Calculated properties

Task: estimate the Boltzmann equation in r2SCAN result for CaFe2O4-type BaGd2O4 (remark: without scattering by spins).
Answer: ratio of the best direction's lattice thermal conductivity to the worst's at 300 K by the Boltzmann equation in r2SCAN 2.39, lattice thermal conductivity in r2SCAN at 300 K in the worst direction 2.99 W/(m K) and mean lattice thermal conductivity at 300 K by the Boltzmann equation in r2SCAN 4.50 W/(m K)